According to r2SCAN+rVV10, Ag2AuSnTe4 [I-42m] has a unit-cell volume of 508.5 Å³ and a number of atoms in the cell of 16. According to hybrid DFT (HSE06), Rb₂Ti₂O₅ (rubidium dititanate) [#12] has a unit-cell volume (Z = 2) of 300.1 Å³. At the hybrid DFT (HSE06) level, CdPb₅Se₃Te₃ [#156] shows a unit-cell volume (12 atoms) of 368.5 Å³. At the DFT-PBEsol level, strontium palladium arsenide (SrPd₂As₂) [#129] shows a unit-cell volume of 194.5 Å³ and a number of formula units Z of 2. According to hybrid DFT (HSE06), LiNa₂PSe₄ [#82] has a unit-cell volume of 400.1 Å³ and a number of formula units Z of 2. According to DFT (r2SCAN), Nb₃B₄As [#187] has a unit-cell volume (8 atoms) of 89.04 Å³ and a volume per atom of 11.13 Å³. At the r2SCAN+rVV10 level, TaSe [P21/m] shows a unit-cell volume of 479.0 Å³, a number of atoms in the cell of 24 and a volume per atom of 19.96 Å³. At the DFT (r2SCAN) level, MnZrF₆ (manganese hexafluorozirconate) [#148] shows a unit-cell volume (hexagonal axes, Z = 3) of 416.0 Å³ and a volume per atom of 17.33 Å³.